Calculated properties

- chalcopyrite CuGaS$_2$ in No. 122, S vacancy, in the growth that favours it most: r2SCAN with HSE06 band edges defect formation enthalpy with the Fermi energy at midgap 1.60 eV
- AlCdCuTe$_3$ in No. 8, Mg dopant on a Cu site, in the growth that favours it most: r2SCAN+rVV10 with HSE06 band edges defect formation enthalpy with the Fermi energy at midgap 0.72 eV
- La2TiO5 in Pnma, La vacancy, site 4c at 0.14 0.25 0.56, in the growth that favours it most: r2SCAN with HSE06 band edges (remark: further charges may be stable) defect formation enthalpy with the Fermi energy at midgap 1.68 eV
- PbSnTe$_2$ in No. 160, Te interstitial, in the growth that favours it most: r2SCAN+rVV10 with HSE06 band edges (remark: further charges may be stable) defect formation enthalpy with the Fermi energy at midgap 0.90 eV